Computed values

At the PBE level, Si8Ge7C (Pm) shows a unit cell volume (Z = 1) of 328.4 Å³.
At the r²SCAN level, InGa2PSb2 (Cm) shows a volume of the conventional unit cell (Z = 2) of 331.6 Å³.